{"compound": "Sc₆Fe₂Co", "space_group": "Immm, no. 71", "method": "r2SCAN meta-GGA", "Sc 3d PDOS at EF (states/eV/Sc atom)": 0.73, "Fe 3d PDOS at EF (states/eV/Fe atom)": 0.39, "Co 3d PDOS at EF (states/eV/Co atom)": 0.27}
{"compound": "CuInSiS₄", "space_group": "I4̄, no. 82", "method": "HSE06 hybrid DFT", "ε∞": 5.58, "real part of the refractive index": 2.36, "birefringence magnitude": 0.013, "R (below Eg)": 0.164, "electronic polarizability αe [Å³ per formula unit]": 22.0}
{"compound": "MgAg4Ga", "space_group": "P4/mmm", "method": "r2SCAN meta-GGA", "ε″ (interband, 3 eV)": 4.9, "ε″ (interband, 5 eV)": 3.5}
{"compound": "Li₂MgGe", "space_group": "F4̄3m, no. 216", "method": "PBEsol0", "calculated Eg (direct) [eV]": 2.726}
{"compound": "Ca2Cu2AsSb", "space_group": "P-6m2", "system": "+2.4% biaxial strain in the (10-10) plane", "method": "GGA-PBEsol", "lowest zone-center optical phonon frequency (negative if imaginary) [cm^-1]": 57.95}
{"compound": "La₂O₂Se(0001) (P3̄m1) with a MgO(100) (Fm3̄m) overlayer", "method": "r2SCAN+rVV10 with HSE06 band edges", "valence band lineup (MgO measured from La₂O₂Se) [eV]": -1.40, "conduction band lineup (MgO measured from La₂O₂Se) [eV]": 2.04}
{"compound": "CaCd2AsSb", "space_group": "P3m1", "method": "GGA-PBEsol", "G_Hill [GPa]": 24.86, "E_VRH [GPa]": 63.89, "c11 [GPa]": 91.92, "c12 [GPa]": 36.90, "c13 [GPa]": 28.51, "c33 [GPa]": 76.97}
{"compound": "Sr₂Ni(SeO₃)₃", "space_group": "P1̄, no. 2", "system": "300 K", "method": "r2SCAN+U", "third-order force as a percentage of the second-order force for classical thermal displacements": 16, "four-phonon share of heat-carrying phonon scattering in per cent": 18, "percentage of lattice thermal conductivity from wave-like tunnelling": 30}
{"compound": "TlSbB₂O₆", "space_group": "Cc, no. 9", "method": "r2SCAN meta-GGA", "average Bader volume per Tl atom [Å³]": 26.5, "average Bader volume per Sb atom [Å³]": 8.7, "average Bader volume per B atom [Å³]": 1.6, "average Bader volume per O atom [Å³]": 14.9}
{"compound": "Nb₃Rh₄Zn", "space_group": "Pmma, no. 51", "method": "r2SCAN meta-GGA", "plasma frequency [eV]": 3.17, "square root of the mean-square Fermi velocity [×10⁵ m/s]": 3.20, "figure of merit ρ0λ [×10⁻¹⁶ Ω m²]": 16.8, "smallest intraband plasma frequency [eV]": 3.07, "ωp,max [eV]": 3.31, "ρ0λ along the best axis [×10⁻¹⁶ Ω m²]": 15.9}
{"compound": "Cs₃Cr₂Br₇", "space_group": "I4/mmm, no. 139", "method": "r2SCAN+U+rVV10", "chromium site moment [Bohr magnetons]": 3.68}
{"compound": "double perovskite K₂LiAlH₆", "system": "under biaxial strain of +0.8% in the (001) plane", "method": "r2SCAN+D3(BJ)-ATM", "lowest zone-center optical phonon frequency (negative if imaginary) [cm^-1]": 156.3, "mean high-frequency relative permittivity": 3.275, "mean long-wavelength refractive index": 1.810, "refractive index difference ne − no": -0.007}
{"compound": "CdZn₃Se₄(001)", "space_group": "Amm2, no. 38", "system": "top layer half a plane of CdZn, then Se, from the bulk band edges", "method": "r2SCAN+rVV10", "surface electron affinity [eV]": 3.94}
{"compound": "Ba₂IrO₄", "space_group": "I4/mmm, no. 139", "method": "r2SCAN meta-GGA", "near-Fermi-level density of states (DOS, window half-width ≈ 0.2 eV) [states/eV per atom]": 0.519}
{"compound": "CsBPO₄F", "space_group": "P2₁3, no. 198", "method": "HSEsol", "E_form [eV atom⁻¹]": -2.67}
{"compound": "NaNiO2", "space_group": "C2/c", "method": "r2SCAN meta-GGA", "D_calc [g/cm³]": 4.86, "E_compound − E_competing phases [meV per atom]": 15, "cohesive energy (E_coh) [eV atom⁻¹]": 4.24, "measured": "NaNiO2 (monoclinic low-temperature form, C2/m): density = 4.72 g/cm³"}